First-principles data

With r²SCAN+rVV10, we obtain for KMo3S6 [P-62m] a conventional cell volume (10 atoms) of 219.3 Å³ and a volume per atom of 21.93 Å³.

Calculations on RbKCoCl4 [P21/m] with r²SCAN+U+rVV10 yield a unit cell volume (Z = 2) of 400.3 Å³.